According to DFT-PBEsol, GaMnIr2 in P4/mmm has a B0 of 257 GPa.
At the r2SCAN+rVV10 level, Ba2BiMgS5 in Cmc21 shows a B0 of 44 GPa.